Calculated properties

orthorhombic intermetallic Y2FeCoAl4 [Amm2]; r²SCAN (remark: metallic, and in good metals electrons carry most of the heat); Pugh's ratio B/G 1.81; longitudinal elastic wave velocity (vl) 5.80 km s⁻¹; transverse elastic wave velocity vt 3.27 km s⁻¹; average elastic wave velocity vm 3.64 km s⁻¹; TD 413 K; minimum lattice thermal conductivity 1.0 W m⁻¹ K⁻¹
monoclinic zirconium niobium telluride (ZrNbTe3) [C2/m]; r2SCAN+rVV10; 11 component of the elastic stiffness tensor in Voigt notation 157 GPa; 12 component of the elastic stiffness tensor in Voigt notation 50.5 GPa; 13 component of the elastic stiffness tensor in Voigt notation 40.6 GPa; 22 component of the elastic stiffness tensor in Voigt notation 145 GPa; 23 component of the elastic stiffness tensor in Voigt notation 49.6 GPa; 33 component of the elastic stiffness tensor in Voigt notation 137 GPa